| compound | symmetry | case | method | remark | result |
|---|---|---|---|---|---|
| scheelite SrWO$_{4}$ | - | substitutional Cl on the O site (ClO) | r²SCAN with HSE06 band edges | - | ZPL (h⁺ capture at q = 0) 3.97 eV; structural relaxation energy after a defect of charge 0 captures a hole 0.79 eV; mean phonon energy ħω for hole capture at q = 0 84 meV; lower bound on the HR factor for hole capture at charge 0 9.4; classical nonradiative hole-trapping barrier (defect charge 0 before capture) 3.21 eV; peak photon energy emitted if hole capture by the 0 charge state is radiative 3.18 eV |
| double perovskite Sr$_{2}$AlNbO$_{6}$ | - | substitutional Ti on the Nb site (TiNb) | r²SCAN with HSE06 band edges | - | ZPL position for electron capture by a center of charge 0 3.74 eV; structural relaxation energy after a defect of charge 0 captures an electron 0.94 eV; average phonon energy for electron capture in charge state 0 61 meV; Huang–Rhys factor S (lower bound, electron capture, q = 0) 15.3; classical energy barrier to non-radiative electron capture by the defect in charge state 0 2.08 eV; PL band maximum ħω_max for radiative capture of a CBM electron in charge state 0 2.80 eV |
| 2H-MoS$_{2}$ | P6$_{3}$/mmc | C interstitial defect ($\mathrm{C_{i}}$) | hybrid DFT (HSE06) | - | ZPL (h⁺ capture at q = -1) 0.81 eV; structural relaxation energy after a defect of charge -1 captures a hole 0.60 eV; mean phonon energy ħω for hole capture at q = -1 28 meV; lower bound on the HR factor for hole capture at charge -1 21.5; classical nonradiative hole-trapping barrier (defect charge -1 before capture) 0.02 eV |
| Er$_{2}$MgSe$_{4}$ | Fd$\bar{3}$m | interstitial Se ($\mathrm{Se_{i}}$) | r²SCAN+rVV10 with HSE06 band edges | - | ZPL position for electron capture by a center of charge +1 1.76 eV; structural relaxation energy after a defect of charge +1 captures an electron 0.38 eV; average phonon energy for electron capture in charge state +1 20 meV; Huang–Rhys factor S (lower bound, electron capture, q = +1) 18.9; classical energy barrier to non-radiative electron capture by the defect in charge state +1 1.24 eV; PL band maximum ħω_max for radiative capture of a CBM electron in charge state +1 1.38 eV |
| NaTa$_{3}$O$_{8}$ | Ibam | Ta monovacancy (VTa), Wyckoff position 8j (0.24, 0.26, 0) | r²SCAN with HSE06 band edges | further charges may be stable | ZPL position for electron capture by a center of charge 0 2.32 eV; structural relaxation energy after a defect of charge 0 captures an electron 1.27 eV; PL band maximum ħω_max for radiative capture of a CBM electron in charge state 0 1.05 eV; FWHM at room temperature of the luminescence from electron capture by a centre of charge 0 0.69 eV |
| Cu$_{2}$Al$_{2}$TeS$_{3}$ | C2 | substitutional N on the Te site (NTe) | r²SCAN with HSE06 band edges | further charges may be stable | ZPL position for electron capture by a center of charge 0 1.85 eV; structural relaxation energy after a defect of charge 0 captures an electron 0.16 eV; average phonon energy for electron capture in charge state 0 53 meV; Huang–Rhys factor S (lower bound, electron capture, q = 0) 2.9; classical energy barrier to non-radiative electron capture by the defect in charge state 0 4.58 eV; PL band maximum ħω_max for radiative capture of a CBM electron in charge state 0 1.69 eV |
| BaSb2B2O7 | R32 | Sm on Sb's site | r²SCAN with HSE06 band edges | - | ZPL position for electron capture by a center of charge +1 3.02 eV; structural relaxation energy after a defect of charge +1 captures an electron 1.30 eV; average phonon energy for electron capture in charge state +1 81 meV; classical energy barrier to non-radiative electron capture by the defect in charge state +1 0.57 eV; PL band maximum ħω_max for radiative capture of a CBM electron in charge state +1 1.72 eV; FWHM at room temperature of the luminescence from electron capture by a centre of charge +1 0.80 eV |
| 2H-WSe$_{2}$ | - | substitutional Mg on the W site (MgW) | r²SCAN+rVV10 with HSE06 band edges | further charges may be stable | ZPL (h⁺ capture at q = -2) 1.07 eV; structural relaxation energy after a defect of charge -2 captures a hole 0.04 eV; peak photon energy emitted if hole capture by the -2 charge state is radiative 1.03 eV; PL FWHM (300 K, hole capture, initial charge -2) 0.10 eV |
| defect chalcopyrite ZnGa$_{2}$Te$_{4}$ | - | H interstitial defect ($\mathrm{H_{i}}$) | r²SCAN+rVV10 with HSE06 band edges | - | ZPL position for electron capture by a center of charge 0 1.28 eV; structural relaxation energy after a defect of charge 0 captures an electron 1.17 eV |
| Ba$_{4}$MgSi$_{2}$N$_{6}$ | Fddd | Si monovacancy (VSi) | r²SCAN with HSE06 band edges | - | ZPL (h⁺ capture at q = +1) 1.71 eV; structural relaxation energy after a defect of charge +1 captures a hole 0.95 eV; peak photon energy emitted if hole capture by the +1 charge state is radiative 0.76 eV; PL FWHM (300 K, hole capture, initial charge +1) 0.62 eV |
| BeGeP$_{2}$ | I$\bar{4}$2d | P monovacancy (VP) | r²SCAN with HSE06 band edges | - | ZPL position for electron capture by a center of charge +1 1.07 eV; structural relaxation energy after a defect of charge +1 captures an electron 0.23 eV; average phonon energy for electron capture in charge state +1 34 meV; Huang–Rhys factor S (lower bound, electron capture, q = +1) 6.8; classical energy barrier to non-radiative electron capture by the defect in charge state +1 0.78 eV; PL band maximum ħω_max for radiative capture of a CBM electron in charge state +1 0.85 eV |
| CuInZrSe$_{3}$ | Cmcm | Se monovacancy (VSe), crystallographic site 8f, atomic coordinates (0, 0.37, 0.05) | r²SCAN with HSE06 band edges | further charges may be stable | ZPL position for electron capture by a center of charge +1 0.40 eV; structural relaxation energy after a defect of charge +1 captures an electron 0.26 eV; average phonon energy for electron capture in charge state +1 10 meV; Huang–Rhys factor S (lower bound, electron capture, q = +1) 27.6; classical energy barrier to non-radiative electron capture by the defect in charge state +1 0.02 eV |
| Sr2ScGaS5 | Cmc21 | Si on Ga's site | r²SCAN with HSE06 band edges | - | ZPL (h⁺ capture at q = 0) 2.39 eV; structural relaxation energy after a defect of charge 0 captures a hole 0.39 eV; mean phonon energy ħω for hole capture at q = 0 40 meV; lower bound on the HR factor for hole capture at charge 0 9.7; classical nonradiative hole-trapping barrier (defect charge 0 before capture) 2.61 eV; peak photon energy emitted if hole capture by the 0 charge state is radiative 2.01 eV |
| orthorhombic Sb$_{2}$Se$_{3}$ | - | substitutional Er on the Sb site (ErSb), direct coordinates 0.03 0.25 0.17, Wyckoff symbol 4c | r²SCAN+rVV10 with HSE06 band edges | - | ZPL position for electron capture by a center of charge +2 0.89 eV; classical energy barrier to non-radiative electron capture by the defect in charge state +2 0.00 eV |
| ZnTe | F-43m | H on Te's site | r²SCAN+rVV10 with HSE06 band edges | - | ZPL position for electron capture by a center of charge 0 1.47 eV; structural relaxation energy after a defect of charge 0 captures an electron 1.22 eV |
| YAG (Y$_{3}$Al$_{5}$O$_{12}$) | Ia$\bar{3}$d | substitutional Ti on the Al site (TiAl), Wyckoff site 16a, x = 0, y = 0, z = 0 | DD-RSH-CAM | - | ZPL (h⁺ capture at q = 0) 4.87 eV; structural relaxation energy after a defect of charge 0 captures a hole 1.30 eV; mean phonon energy ħω for hole capture at q = 0 82 meV; lower bound on the HR factor for hole capture at charge 0 15.9; classical nonradiative hole-trapping barrier (defect charge 0 before capture) 2.45 eV; peak photon energy emitted if hole capture by the 0 charge state is radiative 3.57 eV |
| tetragonal Er$_{2}$Ge$_{2}$O$_{7}$ | - | Er monovacancy (VEr) | r²SCAN with HSE06 band edges | - | ZPL position for electron capture by a center of charge -2 2.88 eV; structural relaxation energy after a defect of charge -2 captures an electron 1.38 eV; average phonon energy for electron capture in charge state -2 57 meV; Huang–Rhys factor S (lower bound, electron capture, q = -2) 24.2; classical energy barrier to non-radiative electron capture by the defect in charge state -2 0.40 eV; PL band maximum ħω_max for radiative capture of a CBM electron in charge state -2 1.50 eV |
| BiVO4 | Pbcn | Cl on O's site, site 8d at 0.15 0.31 0.04 | r²SCAN with HSE06 band edges | further charges may be stable | ZPL (h⁺ capture at q = 0) 2.56 eV; structural relaxation energy after a defect of charge 0 captures a hole 0.89 eV; mean phonon energy ħω for hole capture at q = 0 67 meV; lower bound on the HR factor for hole capture at charge 0 13.2; peak photon energy emitted if hole capture by the 0 charge state is radiative 1.67 eV |
| Ba2Y2O5 | C2/m | Ba vacancy | r²SCAN with HSE06 band edges | further charges may be stable | ZPL position for electron capture by a center of charge -1 3.22 eV; structural relaxation energy after a defect of charge -1 captures an electron 0.94 eV; average phonon energy for electron capture in charge state -1 45 meV; Huang–Rhys factor S (lower bound, electron capture, q = -1) 21.2; classical energy barrier to non-radiative electron capture by the defect in charge state -1 1.38 eV; PL band maximum ħω_max for radiative capture of a CBM electron in charge state -1 2.28 eV |
| Ca$_{2}$Ti$_{3}$O$_{8}$ | C2/m | interstitial Ti ($\mathrm{Ti_{i}}$) | r²SCAN with HSE06 band edges | further charges may be stable | ZPL (h⁺ capture at q = +3) 3.43 eV; structural relaxation energy after a defect of charge +3 captures a hole 0.97 eV; mean phonon energy ħω for hole capture at q = +3 73 meV; lower bound on the HR factor for hole capture at charge +3 13.2; classical nonradiative hole-trapping barrier (defect charge +3 before capture) 1.57 eV; peak photon energy emitted if hole capture by the +3 charge state is radiative 2.46 eV |
| InGaS$_{3}$ | Cmc2$_{1}$ | substitutional Mg on the Ga site (MgGa) | r²SCAN+rVV10 with HSE06 band edges | further charges may be stable | ZPL position for electron capture by a center of charge 0 2.16 eV; structural relaxation energy after a defect of charge 0 captures an electron 0.52 eV; average phonon energy for electron capture in charge state 0 27 meV; Huang–Rhys factor S (lower bound, electron capture, q = 0) 19.5; classical energy barrier to non-radiative electron capture by the defect in charge state 0 1.31 eV; PL band maximum ħω_max for radiative capture of a CBM electron in charge state 0 1.64 eV |
| Ba4Ga2O7 | P21/c | Sn on Ga's site, site 4e at 0.07 0.07 0.2 | r²SCAN with HSE06 band edges | further charges may be stable | ZPL (h⁺ capture at q = -1) 3.14 eV; structural relaxation energy after a defect of charge -1 captures a hole 1.20 eV; mean phonon energy ħω for hole capture at q = -1 44 meV; lower bound on the HR factor for hole capture at charge -1 27.3; classical nonradiative hole-trapping barrier (defect charge -1 before capture) 0.78 eV; peak photon energy emitted if hole capture by the -1 charge state is radiative 1.94 eV |
| γ-Y$_{2}$Si$_{2}$O$_{7}$ | - | substitutional C on the O site (CO), Wyckoff site 2a, x = 0, y = 0, z = 0 | r²SCAN with HSE06 band edges | further charges may be stable | ZPL (h⁺ capture at q = -1) 3.76 eV; structural relaxation energy after a defect of charge -1 captures a hole 1.45 eV; mean phonon energy ħω for hole capture at q = -1 63 meV; lower bound on the HR factor for hole capture at charge -1 22.9; classical nonradiative hole-trapping barrier (defect charge -1 before capture) 0.92 eV; peak photon energy emitted if hole capture by the -1 charge state is radiative 2.31 eV |
| Ba2(BO3)Br | P-3m1 | O on Br's site | r²SCAN with HSE06 band edges | - | ZPL position for electron capture by a center of charge 0 3.50 eV; structural relaxation energy after a defect of charge 0 captures an electron 1.27 eV; average phonon energy for electron capture in charge state 0 27 meV; Huang–Rhys factor S (lower bound, electron capture, q = 0) 46.5; classical energy barrier to non-radiative electron capture by the defect in charge state 0 0.99 eV; PL band maximum ħω_max for radiative capture of a CBM electron in charge state 0 2.24 eV |
| Li$_{2}$Pt(IO$_{3}$)$_{6}$ | P3 | O monovacancy (VO), Wyck. 3d, x/a = 0.22, y/b = 0.12, z/c = 0.22 | r²SCAN with HSE06 band edges | further charges may be stable | ZPL position for electron capture by a center of charge +1 2.11 eV; structural relaxation energy after a defect of charge +1 captures an electron 0.70 eV; average phonon energy for electron capture in charge state +1 51 meV; classical energy barrier to non-radiative electron capture by the defect in charge state +1 0.72 eV; PL band maximum ħω_max for radiative capture of a CBM electron in charge state +1 1.42 eV; FWHM at room temperature of the luminescence from electron capture by a centre of charge +1 0.51 eV |
| InGa$_{7}$O$_{12}$ | P$\bar{1}$ | Ga monovacancy (VGa), Wyckoff position 2i (0.16, 0.67, 0.05) | r²SCAN with HSE06 band edges | - | ZPL (h⁺ capture at q = -1) 2.27 eV; structural relaxation energy after a defect of charge -1 captures a hole 1.04 eV; mean phonon energy ħω for hole capture at q = -1 33 meV; lower bound on the HR factor for hole capture at charge -1 32.1; classical nonradiative hole-trapping barrier (defect charge -1 before capture) 0.36 eV; peak photon energy emitted if hole capture by the -1 charge state is radiative 1.23 eV |
| KZn4P3 | R-3m | P on Zn's site, site 6c at 0 0 0.41 | r²SCAN with HSE06 band edges | further charges may be stable | ZPL position for electron capture by a center of charge +3 0.93 eV; structural relaxation energy after a defect of charge +3 captures an electron 0.37 eV; average phonon energy for electron capture in charge state +3 24 meV; Huang–Rhys factor S (lower bound, electron capture, q = +3) 15.6; classical energy barrier to non-radiative electron capture by the defect in charge state +3 0.21 eV; PL band maximum ħω_max for radiative capture of a CBM electron in charge state +3 0.56 eV |
| ZnTi(BO$_{3}$)$_{2}$ | P2$_{1}$/c | Ti monovacancy (VTi) | r²SCAN with HSE06 band edges | - | ZPL position for electron capture by a center of charge -3 2.12 eV; structural relaxation energy after a defect of charge -3 captures an electron 1.16 eV; average phonon energy for electron capture in charge state -3 99 meV; classical energy barrier to non-radiative electron capture by the defect in charge state -3 0.20 eV; PL band maximum ħω_max for radiative capture of a CBM electron in charge state -3 0.96 eV; FWHM at room temperature of the luminescence from electron capture by a centre of charge -3 0.82 eV |
| LiC2O2 | C2/m | Cl on O's site, site 4h at 0 0.26 0.5 | r²SCAN with HSE06 band edges | further charges may be stable | ZPL (h⁺ capture at q = 0) 1.06 eV; structural relaxation energy after a defect of charge 0 captures a hole 0.78 eV; mean phonon energy ħω for hole capture at q = 0 123 meV; lower bound on the HR factor for hole capture at charge 0 6.4; classical nonradiative hole-trapping barrier (defect charge 0 before capture) 0.03 eV |
| α-CaAlF5 | C2/c | interstitial F | r²SCAN with HSE06 band edges | - | ZPL position for electron capture by a center of charge 0 6.58 eV; structural relaxation energy after a defect of charge 0 captures an electron 2.60 eV; average phonon energy for electron capture in charge state 0 49 meV; Huang–Rhys factor S (lower bound, electron capture, q = 0) 53.4; classical energy barrier to non-radiative electron capture by the defect in charge state 0 1.52 eV; PL band maximum ħω_max for radiative capture of a CBM electron in charge state 0 3.98 eV |
| Ca$_{3}$SeS$_{2}$ | P$\bar{3}$m1 | Ca monovacancy (VCa), Wyckoff site 1a, x = 0, y = 0, z = 0 | r²SCAN with HSE06 band edges | - | ZPL position for electron capture by a center of charge -1 2.42 eV |
| Bi(HSeO$_{3}$)(SeO$_{3}$) | Cc | substitutional Cl on the O site (ClO), Wyckoff site 4a, x = 0.24, y = 0.23, z = 0.13 | r²SCAN+rVV10 with HSE06 band edges | - | ZPL (h⁺ capture at q = -1) 2.50 eV; structural relaxation energy after a defect of charge -1 captures a hole 1.22 eV; mean phonon energy ħω for hole capture at q = -1 42 meV; classical nonradiative hole-trapping barrier (defect charge -1 before capture) 0.33 eV; peak photon energy emitted if hole capture by the -1 charge state is radiative 1.27 eV; PL FWHM (300 K, hole capture, initial charge -1) 0.65 eV |